Simulation summary

Calculations on ScPtAs (F-43m) with DFT (r2SCAN) yield a volume of 19.2 Å³ per atom.